crystal & symmetry & method & remark & SHG tensor component d14 [pm/V] & SHG tensor component d31 [pm/V] \\
\hline
tetragonal Y₂GeWO₈ & I4̄, No. 82 & r2SCAN & signs depend on the cell's orientation & 2.61 & 0.82 \\